Simulation summary

GGA-PBE gives orthorhombic Be$_2$F$_7$Lu [Cmmm, No. 65] an average volume per atom of 20.9 A^3/atom.
LDA gives cubic RuSiW [F$\bar{4}$3m, No. 216] an average volume per atom of 15.7 A^3/atom.
rev-vdW-DF2 gives orthorhombic AlBV [Cmcm, No. 63] an average volume per atom of 10.9 A^3/atom.
r²SCAN+rVV10 gives monoclinic AgBiBr$_4$ [P2/c, No. 13] an average volume per atom of 31.0 A^3/atom.